First-principles data

Rh4Pd (Immm) by PBEsol -> unit cell volume 137.0 Å³, number of formula units Z 2
ordered Si$_{0.5}$Ge$_{2.5}$Sb$_4$ (No. 6) by LDA -> unit cell volume 446.9 Å³, number of atoms in the cell 14
lanthanum iridium gallium germanide (La$_3$IrGa$_3$Ge$_2$) (No. 189) by r²SCAN -> cell volume V (Z = 1) 202.0 Å³
PbGe$_4$SeTe$_4$ (No. 139) by PBEsol -> volume of the conventional unit cell 526.4 Å³, number of atoms in the cell 20
SiGeO4 (Cmmm) by MS2 -> cell volume (12 atoms) 103.7 Å³
HfZrN$_2$Cl$_2$ (No. 160) by PET-MAD-S 1.6+D3(BJ) (machine-learned potential) -> unit cell volume (hexagonal axes) 309.1 Å³, number of formula units Z 3, volume per atom 17.17 Å³
ZnN2H4Te (P21) by r2SCAN+rVV10 -> conventional cell volume (Z = 2) 204.3 Å³, volume per atom 12.77 Å³
PbHgS2 (P-4m2) by RPBE -> cell volume V (4 atoms) 131.2 Å³, volume per atom 32.81 Å³
In4Al2N4AsP (Cm) by r²SCAN -> conventional cell volume (Z = 2) 412.8 Å³
intermetallic RhPt$_8$Pd$_2$ (No. 12) by r2SCAN+D3(BJ)-ATM -> cell volume V (22 atoms) 329.2 Å³
lanthanum palladium platinum silicide (La$_2$Pd$_5$PtSi) (No. 8) by PBEsol -> unit cell volume 326.5 Å³, number of formula units Z 2, volume per atom 18.14 Å³
intermetallic SrMg$_2$Zn$_2$ (No. 139) by PBEsol -> volume of the conventional unit cell 233.9 Å³, number of formula units Z 2
Al2 Lu1 O6 Y1 (R32, no. 155) by SevenNet-0 (machine-learned potential) -> unit cell volume (hexagonal axes, 30 atoms) 307.0 Å³, volume per atom 10.23 Å³
Li$_2$CuSiO$_4$ (No. 121) by PBE -> volume of the unit cell 165.8 Å³, number of atoms in the cell 16
intermetallic ScPt$_2$Zn$_3$ (No. 191) by r²SCAN -> conventional cell volume (6 atoms) 96.68 Å³
Cr3Ta8O24 (Imm2) by r2SCAN+U -> unit cell volume (Z = 2) 816.9 Å³